HSE run on Fm-3m PbTe(111) on F-43m CdTe(111)B, fit 3 (remark: this method missed its lab check) finished: valence-band offset (PbTe minus CdTe) = 0.15 eV, conduction-band offset (PbTe minus CdTe) = -0.77 eV [experiment: the interface of PbTe with CdTe: valence band offset = 0.135 eV (in size, (111) face, PbTe on CdTe(111)B, photoemission), conduction band offset = 1.145 eV (in size, (111) face, PbTe on CdTe(111)B, photoemission)]
r²SCAN run on hexagonal Ba3MgO9TiW (P63mc) finished: barium 5p occupation number per atom = 5.9, occupied Ba 5p band center relative to the valence band maximum = -10.55 eV, titanium 3d occupation number per atom = 2.1, occupied Ti 3d band center relative to the valence band maximum = -2.52 eV, tungsten 5d occupation number per atom = 3.1, occupied W 5d band center relative to the valence band maximum = -4.29 eV
r2SCAN+rVV10 run on rhombohedral Ca2NNa5 (R-3m) finished: formation energy per atom = -0.3 eV per atom
r²SCAN run on orthorhombic Ga5Sr2Zn3 (Ibam) (remark: metallic, and in good metals electrons carry most of the heat) finished: B/G = 1.55, longitudinal speed of sound = 4.33 km/s, S-wave velocity V_S = 2.55 km/s, Debye velocity = 2.83 km/s, Debye temp. = 309 K, minimum lattice thermal conductivity = 0.71 W/(m·K)
r²SCAN run on CaAl2SiO6 (Cc) finished: E_hull = 56 meV/atom, cohesive energy per atom = 6.35 eV per atom, crystal density = 3.44 g/cm3 [experiment: CaAl2SiO6 (kushiroite, C2/c): density = 3.4 g/cm³]
GGA-PBEsol run on KCu3Se2 (C2/m), neutral Se vacancy (4-fold site), 36-atom cell, from the pure elements finished: E_form = 2.1 eV
r2SCAN+rVV10 run on amorphous Zr54Hf38Ba8 oxynitride with 25% N (remark: a learned potential made the glass) finished: electronic dielectric constant = 5.22, total static dielectric constant = 24.5
r²SCAN run on monoclinic O8PbSnV2 (C2/m) finished: tin 5p occupation number per atom = 0.8, occupied Sn 5p band center relative to the valence band maximum = -4.33 eV, vanadium 3d occupation number per atom = 2.9, occupied V 3d band center relative to the valence band maximum = -3.12 eV, oxygen 2p occupation number per atom = 4.8, occupied O 2p band center relative to the valence band maximum = -2.25 eV
r²SCAN run on monoclinic AsCuO6Zn2 (C2/c) finished: electron effective mass for density of states calculations = 6.0 mₑ, conduction-band effective DOS at 300 K = 3.7e+20 cm⁻³, spacing of the two lowest CBs = 0.09 eV, hole effective mass = 10 mₑ, valence band DOS mass = 14 mₑ, N_v at 300 K = 1.3e+21 cm⁻³
r2SCAN+U run on CsSrVF6 (Imma) finished: cesium electric field gradient (V_zz) = 6.20 ×10²¹ V/m², Cs quadrupolar asymmetry parameter η_Q = 0.29, size of the Cs NMR quadrupolar coupling C_Q = 0.514 MHz, Cs NQR frequency ν_NQR (highest line) = 0.109 MHz, strontium electric field gradient (V_zz) = -8.41 ×10²¹ V/m², Sr quadrupolar asymmetry parameter η_Q = 0.90
G0W0 from r2SCAN run on tetragonal As3Cu4Sr (P4/mmm), start: r²SCAN finished: hot-electron lifetime at 2 eV (G0W0) = 10.2 fs, electron IMFP at 2 eV (G0W0) = 6.3 nm, G0W0 quasiparticle lifetime of holes 2 eV below the Fermi level = 6.5 fs, hole IMFP at 2 eV (G0W0) = 1.8 nm, electron IMFP at 5 eV (G0W0) = 2.0 nm
r²SCAN run on tetragonal Bi2O12Sm2Ti3 (I4/mmm) finished: electron effective mass for density of states calculations = 1.1 mₑ, conduction-band effective DOS at 300 K = 3e+19 cm⁻³, spacing of the two lowest CBs = 0.07 eV, hole effective mass = 2.3 mₑ, valence band DOS mass = 3.6 mₑ, N_v at 300 K = 1.7e+20 cm⁻³